ScZr3Rh12 (P4/mmm) | r²SCAN | energy above hull 2 meV/atom | cohesive energy 6.11 eV/atom | states at Fermi level 0.87 per eV per atom | unenhanced Sommerfeld coefficient 32.8 mJ/(mol K²) | density 10.69 g/cm³
Ca2YMn3O9 (Pnma, no. 62) | r2SCAN+U | energy above hull 0.0 meV/atom | states at Fermi level 0.13 per eV per atom | unenhanced Sommerfeld coefficient 4.7 mJ/(mol K²) | density 4.96 g/cm³
Ca3AuSb (P2_1/m, no. 11) | r2SCAN+rVV10 | energy above hull 96 meV/atom | cohesive energy 3.54 eV/atom | states at Fermi level 0.34 per eV per atom | unenhanced Sommerfeld coefficient 4.05 mJ/(mol K²) | density 5.01 g/cm³ | formation energy with spin-orbit coupling -0.894 eV/atom
TiRuSi (Ima2, no. 46) | r²SCAN | energy above hull 0.0 meV/atom | cohesive energy 6.14 eV/atom | states at Fermi level 0.31 per eV per atom | unenhanced Sommerfeld coefficient 2.19 mJ/(mol K²) | density 6.95 g/cm³
HfZrTiPd4As4 (Pm, no. 6) | r²SCAN | energy above hull 27 meV/atom | cohesive energy 4.88 eV/atom | states at Fermi level 0.13 per eV per atom | unenhanced Sommerfeld coefficient 3.4 mJ/(mol K²) | density 8.89 g/cm³ | formation energy with spin-orbit coupling -0.823 eV/atom
VGa12Al6 (R-3) | r²SCAN | energy above hull 108 meV/atom | cohesive energy 3.14 eV/atom | states at Fermi level 0.36 per eV per atom | unenhanced Sommerfeld coefficient 16.3 mJ/(mol K²) | density 5.19 g/cm³
ThMn12-type LaFe12 | r²SCAN | energy above hull 84 meV/atom | cohesive energy 4.53 eV/atom | states at Fermi level 0.65 per eV per atom | unenhanced Sommerfeld coefficient 20.0 mJ/(mol K²) | density 7.56 g/cm³
Hf2TiAu (P4/mmm, no. 123) | r²SCAN | energy above hull 85 meV/atom | cohesive energy 5.48 eV/atom | states at Fermi level 0.87 per eV per atom | unenhanced Sommerfeld coefficient 8.20 mJ/(mol K²) | density 12.83 g/cm³ | formation energy with spin-orbit coupling -0.291 eV/atom
Ba2CePaP4 (P2/m, no. 10) | r2SCAN+rVV10 | energy above hull 1 meV/atom | cohesive energy 5.19 eV/atom | states at Fermi level 0.50 per eV per atom | unenhanced Sommerfeld coefficient 9.36 mJ/(mol K²) | density 5.59 g/cm³ | formation energy with spin-orbit coupling -1.469 eV/atom
Ta2RuPt (I4/mmm, no. 139) | r²SCAN | energy above hull 41 meV/atom | cohesive energy 7.49 eV/atom | states at Fermi level 0.61 per eV per atom | unenhanced Sommerfeld coefficient 5.80 mJ/(mol K²) | density 17.16 g/cm³ | formation energy with spin-orbit coupling -0.520 eV/atom
Sr6Ca2Co3Fe5O24 (P2, no. 3) | r2SCAN+U | energy above hull 43 meV/atom | states at Fermi level 0.09 per eV per atom | unenhanced Sommerfeld coefficient 8.8 mJ/(mol K²) | density 5.33 g/cm³
Hf2MnGa (P4/mmm, no. 123) | r²SCAN | energy above hull 115 meV/atom | cohesive energy 4.99 eV/atom | states at Fermi level 0.19 per eV per atom | unenhanced Sommerfeld coefficient 1.76 mJ/(mol K²) | density 11.9 g/cm³ | formation energy with spin-orbit coupling -0.294 eV/atom
Nb2Sn (I4/mmm, no. 139) | r²SCAN | energy above hull 16 meV/atom | cohesive energy 5.57 eV/atom | states at Fermi level 0.42 per eV per atom | unenhanced Sommerfeld coefficient 2.97 mJ/(mol K²) | density 8.81 g/cm³ | formation energy with spin-orbit coupling -0.194 eV/atom
Sr6RhN (C2/m, no. 12) | r2SCAN+rVV10 | energy above hull 71 meV/atom | cohesive energy 3.08 eV/atom | states at Fermi level 0.52 per eV per atom | unenhanced Sommerfeld coefficient 9.76 mJ/(mol K²) | density 3.58 g/cm³
InSb2Se (C2/m, no. 12) | r2SCAN+rVV10 | energy above hull 63 meV/atom | cohesive energy 3.00 eV/atom | states at Fermi level 0.015 per eV per atom | unenhanced Sommerfeld coefficient 0.16 mJ/(mol K²) | density 5.81 g/cm³ | formation energy with spin-orbit coupling -0.263 eV/atom
Sc2Mg3Ru (P4/mmm) | r²SCAN | energy above hull 0.0 meV/atom | cohesive energy 3.54 eV/atom | states at Fermi level 0.41 per eV per atom | unenhanced Sommerfeld coefficient 5.88 mJ/(mol K²) | density 3.49 g/cm³
CaNi5As3 (Cmcm, no. 63) | r²SCAN | energy above hull 0.0 meV/atom | cohesive energy 4.31 eV/atom | states at Fermi level 0.48 per eV per atom | unenhanced Sommerfeld coefficient 10.26 mJ/(mol K²) | density 7.11 g/cm³
Mg2Ni3P (P6_3/mmc, no. 194) | r²SCAN | energy above hull 0.0 meV/atom | cohesive energy 3.95 eV/atom | states at Fermi level 0.58 per eV per atom | unenhanced Sommerfeld coefficient 8.16 mJ/(mol K²) | density 5.61 g/cm³
PaTcO5 (C2/c) | r²SCAN | energy above hull 46 meV/atom | cohesive energy 6.49 eV/atom | states at Fermi level 0.29 per eV per atom | unenhanced Sommerfeld coefficient 4.83 mJ/(mol K²) | density 7.10 g/cm³ | formation energy with spin-orbit coupling -2.670 eV/atom
Rh4ZnGe2 (P4/mmm) | r²SCAN | energy above hull 11 meV/atom | cohesive energy 4.95 eV/atom | states at Fermi level 0.32 per eV per atom | unenhanced Sommerfeld coefficient 5.32 mJ/(mol K²) | density 10.32 g/cm³
TiMoIr6 (P4/mmm, no. 123) | r²SCAN | energy above hull 0.0 meV/atom | cohesive energy 7.22 eV/atom | states at Fermi level 0.32 per eV per atom | unenhanced Sommerfeld coefficient 6.00 mJ/(mol K²) | density 18.77 g/cm³ | formation energy with spin-orbit coupling -0.580 eV/atom
Ti6Al2C (Fm-3m, no. 225) | r²SCAN | energy above hull 48 meV/atom | cohesive energy 5.22 eV/atom | states at Fermi level 1.16 per eV per atom | unenhanced Sommerfeld coefficient 24.66 mJ/(mol K²) | density 4.21 g/cm³
Ba3Pd2Zn3 (Cmcm, no. 63) | r²SCAN | energy above hull 22 meV/atom | cohesive energy 2.79 eV/atom | states at Fermi level 0.56 per eV per atom | unenhanced Sommerfeld coefficient 10.48 mJ/(mol K²) | density 6.17 g/cm³
La2Pt2Zn (P4/mbm, no. 127) | r²SCAN | energy above hull 85 meV/atom | cohesive energy 5.15 eV/atom | states at Fermi level 0.66 per eV per atom | unenhanced Sommerfeld coefficient 7.75 mJ/(mol K²) | density 10.22 g/cm³ | formation energy with spin-orbit coupling -0.972 eV/atom